Calculated properties

compound, space group, theory, result
ZrS₂, P6₃mc, r2SCAN+rVV10, "layer thickness between outermost atomic planes 2.88 Å; relaxation strain of the exfoliated layer 0.0 %; bulk layer spacing d 5.93 Å; d_min (interlayer, atom to atom) 3.71 Å"
Ac₂GeBr₂, P-3m1, r2SCAN+rVV10, "layer thickness between outermost atomic planes 7.12 Å; bulk layer spacing d 9.73 Å; d_min (interlayer, atom to atom) 3.81 Å"
C₁₀H₁₀LiNO₃, C2, r2SCAN+rVV10, "layer thickness between outermost atomic planes 13.53 Å; bulk layer spacing d 12.50 Å; d_min (interlayer, atom to atom) 2.31 Å"
Tl3Br7F, Cm, r2SCAN+rVV10, "layer thickness between outermost atomic planes 3.34 Å; bulk layer spacing d 6.22 Å; d_min (interlayer, atom to atom) 3.61 Å"
BaSe₂O₅, C2/c, r2SCAN+rVV10, "layer thickness between outermost atomic planes 3.41 Å; bulk layer spacing d 5.84 Å; d_min (interlayer, atom to atom) 2.72 Å"
Mg₂In₂S₅, R3m, r2SCAN+rVV10, "layer thickness between outermost atomic planes 12.62 Å; relaxation strain of the exfoliated layer -1.6 %; bulk layer spacing d 14.64 Å; d_min (interlayer, atom to atom) 3.05 Å"